Simulation summary

Formula; Space group; Theory; Result
ordered W0.75Mo1.25Ta; Imm2; PET-OMAD-S (machine-learned potential); conventional cell volume (24 atoms) 386.1 Å³
MnTi4GeO12; Cmmm; r2SCAN+U; "unit cell volume 362.5 Å³; number of atoms in the cell 36"